According to r2SCAN, a neutral phosphorus-on-aluminum antisite defect (PAl) (site 1 of 2) in Ga5Al2P7 (space group Cm, #8) (42-atom cell, from the pure elements) has a formation enthalpy of 3.61 eV.